First-principles data

Compound & Symmetry & Case & Method & Remark & Result & lab value \\
\hline
CoAgAl2 & Fm-3m & - & DFT (PBE) & - & lowest optical phonon at the zone centre (negative if imaginary) 123.2 cm⁻¹ & - \\
WC-type NbN & - & +2% biaxial strain in the (11-20) plane & DFT (r2SCAN) & - & lowest optical phonon at the zone centre (negative if imaginary) 483.7 cm⁻¹ & - \\
zinc-blende AlAs & F-43m & -0.8% biaxial strain in the (111) plane & DFT (PBEsol) & - & lowest optical phonon at the zone centre (negative if imaginary) 357.6 cm⁻¹; mean lattice thermal conductivity at 300 K 73.72 W/(m K); lattice thermal conductivity across the c axis at 300 K 72.98 W/(m K); lattice thermal conductivity along the c axis at 300 K 75.19 W/(m K); mean lattice thermal conductivity at 300 K with a single isotope of each element 73.72 W/(m K) & unstrained AlAs (F-43m): thermal conductivity 0.91 W/(cm K); unstrained AlAs (zincblende, F-43m): thermal conductivity 91 W/(m K) (298 K), thermal conductivity 0.91 W/(cm K) (300 K) \\
Na2InGa & F-43m & - & DFT (PBE) & doubtful & lowest optical phonon at the zone centre (negative if imaginary) 99.47 cm⁻¹ & - \\
TaTiMo & P3m1 & - & EAM (force field) & - & lowest optical phonon at the zone centre (negative if imaginary) 104.6 cm⁻¹ & - \\
ScInAlN3 & P3m1 & - & MACE-MPA-0 (machine-learned potential) & - & lowest optical phonon at the zone centre (negative if imaginary) 120.3 cm⁻¹ & - \\
IrCuIn2 & P4/mmm & - & DFT (PBEsol) & - & lowest optical phonon at the zone centre (negative if imaginary) 93.21 cm⁻¹ & - \\
Mn2Fe3 & C2/m & - & MEAM (force field) & - & lowest optical phonon at the zone centre (negative if imaginary) 112.3 cm⁻¹ & - \\
IrCu & P-6m2 & - & DFT (PBE) & - & lowest optical phonon at the zone centre (negative if imaginary) 91.06 cm⁻¹ & - \\
TiRhAl2 & P4/mmm & on the lattice of TiAgAl2 & DFT (PBEsol) & - & lowest optical phonon at the zone centre (negative if imaginary) 86.76 cm⁻¹ & - \\
MgZnO2 & P3m1 & - & DFT-LDA & - & lowest optical phonon at the zone centre (negative if imaginary) 130.8 cm⁻¹ & - \\
CoCuAl2 & Fm-3m & - & DFT (PBEsol) & - & lowest optical phonon at the zone centre (negative if imaginary) 158.6 cm⁻¹; electron-phonon coupling constant λ 0.344; electrons' mean free path at 300 K 10.57 nm & - \\
SrCu2Se2 & I4/mmm & - & DFT-LDA & - & lowest optical phonon at the zone centre (negative if imaginary) 79.34 cm⁻¹ & - \\
Fe5Pt3Ni2 & P4/mmm & - & PET-OMat-S (machine-learned potential) & - & lowest optical phonon at the zone centre (negative if imaginary) 46.19 cm⁻¹ & - \\
SrCeO3 & P3m1 & - & SevenNet-0 (machine-learned potential) & - & lowest optical phonon at the zone centre (negative if imaginary) 100.8 cm⁻¹ & - \\
Zr2TiN & P6_3/mmc & - & PET-MAD-S 1.6 (machine-learned potential) & - & lowest optical phonon at the zone centre (negative if imaginary) 50.42 cm⁻¹ & - \\